DFT results

formula  space group  functional  conventional cell volume [Å³]  number of formula units Z  volume per atom [Å³]
triclinic ZnAl2SnN4  P1  DFT (PBEsol)  189.8  2  11.86